Computed values

Nb₆FeRu in I4/mmm, tetragonal was studied in r2SCAN (remark: metallic, and in good metals electrons carry most of the heat), where its bulk over shear modulus equals 3.03, its longitudinal sound speed equals 5.57 km/s, its transverse sound speed equals 2.67 km/s, its mean sound speed equals 3.00 km/s, its Debye temperature equals 349 K and its minimum lattice thermal conductivity equals 0.93 W/(m K). Within r2SCAN, the Rh₂Si/Si(111) interface, with segregated N is found to have an interface energy of -0.17 J/m². Within r²SCAN with HSE06 band edges, Al at the Ti position in Sr₂TiO₃F₂ in P4/nmm, tetragonal (remark: further charges may be stable) is found to have a zero phonon line (electron capture at charge 0) of 2.93 eV, a relaxation energy (electron capture at charge 0) of 1.28 eV, a mean phonon energy (electron capture at charge 0) of 53 meV, a lower bound on the Huang Rhys factor (electron capture at charge 0) of 24.0, a classical barrier to nonradiative capture (electron capture at charge 0) of 0.53 eV and an emission peak if radiative (electron capture at charge 0) of 1.65 eV. Within r²SCAN+rVV10, C₄H₁₀N₃O₅P in P1̄, triclinic is found to have a bulk over shear modulus of 3.02, a longitudinal sound speed of 4.08 km/s, a transverse sound speed of 1.95 km/s, a mean sound speed of 2.20 km/s, a Debye temperature of 313 K and a minimum lattice thermal conductivity of 1.0 W/(m K). Ca₃AgAu₂ in P4/mmm, tetragonal was studied in r2SCAN (remark: metallic, and in good metals electrons carry most of the heat), where its bulk over shear modulus equals 2.57, its longitudinal sound speed equals 3.24 km/s, its transverse sound speed equals 1.64 km/s, its mean sound speed equals 1.84 km/s, its Debye temperature equals 190 K and its minimum lattice thermal conductivity equals 0.44 W/(m K). cubic ZnS(110) covered by trigonal Ni₂In₃(0001) was studied in r²SCAN+rVV10 (remark: this method failed a lab check: work of separation), where its work of separation equals 0.774 J/m². Within r2SCAN, YSc₅Ag₄ in P4/mmm, tetragonal is found to have a resistivity times mean free path along worst axis of 62.0 ×10⁻¹⁶ Ω m². Within HSE06 with spin–orbit coupling, holes in BiNbO4 in C2/c is found to have a highest power factor over relaxation time (300 K) of 17 ×10¹⁰ W/(m K² s), a highest power factor over relaxation time (600 K) of 37 ×10¹⁰ W/(m K² s) and a highest power factor over relaxation time (900 K) of 53 ×10¹⁰ W/(m K² s). cubic GeTe(110) covered by cubic InAs(110) was studied in r²SCAN+rVV10, where its work of separation equals 0.76 J/m², its shortest distance across equals 2.76 Å and its interface dipole equals -0.16 eV. Within r²SCAN+rVV10, Sc₄BiSb₃ in Pm3̄m, cubic is found to have a volume of 25.6 Å³ per atom. MnCuAs (copper manganese arsenide) in Pnma, orthorhombic was studied in HSE06, where its theoretical least direct gap equals 0.64 eV. Within r2SCAN, HfTaNiSi₂ in C2/m, monoclinic (remark: metallic, and in good metals electrons carry most of the heat) is found to have a bulk over shear modulus of 1.84, a longitudinal sound speed of 5.70 km/s, a transverse sound speed of 3.20 km/s, a mean sound speed of 3.56 km/s, a Debye temperature of 433 K and a minimum lattice thermal conductivity of 1.1 W/(m K). Holes in the valence band of RbAu(SO₄)₂ in P1̄, triclinic was studied in r²SCAN with spin–orbit coupling, where its Seebeck coefficient at 600 K (doping 1e+18 per cm³) equals 746 μV/K, its Seebeck coefficient at 600 K (doping 1e+19 per cm³) equals 548 μV/K, its Seebeck coefficient at 600 K (doping 1e+20 per cm³) equals 350 μV/K and its Seebeck coefficient at 600 K (doping 1e+21 per cm³) equals 154 μV/K. Within r²SCAN shifted to the HSE06 gap, Sr₆CdHf(BO₃)₆ in R3̄, rhombohedral is found to have a refractive index at 589 nm (across c) of 1.75 and a refractive index at 589 nm (along c) of 1.77. Within r²SCAN+rVV10 with HSE06 band edges, the cubic NaCl(100)/triclinic Nb₂Se₉(001) heterojunction is found to have a valence offset (film less substrate) of -1.83 eV and a conduction offset (film less substrate) of 3.37 eV. Sc₂Ni₃Al₅ in Cmc2₁, orthorhombic was studied in r2SCAN, where its plasma frequency equals 3.58 eV, its rms Fermi velocity equals 4.12 ×10⁵ m/s, its resistivity times mean free path equals 16.4 ×10⁻¹⁶ Ω m², its lowest plasma frequency equals 1.90 eV, its highest plasma frequency equals 5.02 eV and its resistivity times mean free path along best axis equals 8.49 ×10⁻¹⁶ Ω m². CaLaCu₂ in Amm2, orthorhombic was studied in r2SCAN, where its quadrupole coupling size (La) equals 20.7 MHz and its highest NQR line (La) equals 4.23 MHz. A randomly substituted solid solution of Mo₀.₁₂₅In₀.₈₇₅N in P6₃mc, hexagonal was studied in r2SCAN, where its mixing energy equals 77.7 meV/atom, its interaction parameter equals 1.420 eV per shared site, its net spin moment equals 0.14 μB/atom, its density equals 6.77 g/cm³ and its volume above Vegard's law equals 2.6 %. Within HSE06 with r²SCAN's spin-orbit shift, a SrFI/In2Se3-oct van der Waals heterostructure is found to have a theoretical lower sheet's gap of 1.50 eV and a theoretical upper sheet's gap of 5.42 eV. Within r2SCAN, TiNi₆Al₅ in Immm, orthorhombic is found to have an elastic constant (C44) of 115 GPa, an elastic constant (C55) of 45.5 GPa and an elastic constant (C66) of 125 GPa. Mg₂CdS₂Te in Cmc2₁, orthorhombic (biaxial ε∥ = +4.5%, (001) plane) was studied in PBEsol, where its energy relative to the unstrained cell equals 23.47 meV/atom and its mean in-plane stress, positive in tension equals 3.042 GPa. Cs₄Ca₂Cl₄I₃Br in Amm2, orthorhombic was studied in PET-OMAD-S (machine-learned potential), where its transverse speed of sound in a polycrystal equals 1.360 km/s and its elastic Debye temperature equals 133.9 K. Within LDA, SiSe₂ (silicon diselenide) in P6₃/mmc, hexagonal (remark: doubtful: it includes the strain energy of another functional's geometry) is found to have an energy relative to the C2221 structure of 274.3 meV/atom. BaAg₂As₂ in I4/mmm, tetragonal was studied in r2SCAN, where its mean Bader charge (Ba) equals 1.35 e, its mean Bader charge (Ag) equals 0.00 e and its mean Bader charge (As) equals -0.68 e.